Computed values

## In<sub>2</sub>Au<sub>2</sub>Mg [Pmmn, No. 59]
r2SCAN results
wavelength (dip in reflectance): 490 nm
reflectance (dip in reflectance): 62 %